[r2SCAN] RuGe₂ [Pnnm], with the lattice vectors of PtGe₂: average nearest-neighbour interatomic distance = 2.363 Å, ⟨d⟩ from the Ru site to its 6 NNs = 2.383 Å
[HSE06] BaCaAg2As2 [P-3m1], +1.5% uniaxial strain along [11-20], other dimensions held: average nearest-neighbour interatomic distance = 2.866 Å, shortest bond length from As to its first coordination sphere = 2.646 Å, maximum distance from As to its first-shell neighbors = 2.662 Å
[PBEsol] alpha-tungstic oxide (101) surface [P4/ncc], slab thickness = 11.0 Å: average nearest-neighbour interatomic distance = 1.795 Å, slab thickness between the outermost nuclei = 9.953 Å, minimum nearest-neighbour distance = 1.727 Å
[HSE06] Cd₂PbS₂Se [P1], with the lattice vectors of Cd₂HgS₂Se: average nearest-neighbour interatomic distance = 2.653 Å, ⟨d⟩ from the Pb site to its 2 NNs = 2.903 Å
[r2SCAN] K₅AuBr₄ [C2/m], with the lattice vectors of K₅AuCl₄: average nearest-neighbour interatomic distance = 3.179 Å, ⟨d⟩ from the Br site to its 6 NNs = 3.180 Å
[r2SCAN] Ba3Zn4Ge2 [C2/m], (010) surface, 4.4 Å film: average nearest-neighbour interatomic distance = 2.725 Å, slab thickness between the outermost nuclei = 2.656 Å, minimum nearest-neighbour distance = 2.370 Å
[PBEsol] CaMg2Ag4 [I4/mmm], on the lattice of BaMg2Ag4: average nearest-neighbour interatomic distance = 2.874 Å, ⟨d⟩ from the Ca site to its 20 NNs = 3.582 Å
[r2SCAN] RuIn₃ [P4₂/mnm], (110)-plane biaxial strain: +2.4%, cell clamped out of plane: average nearest-neighbour interatomic distance = 2.708 Å, shortest bond length from In to its first coordination sphere = 2.656 Å, maximum distance from In to its first-shell neighbors = 2.831 Å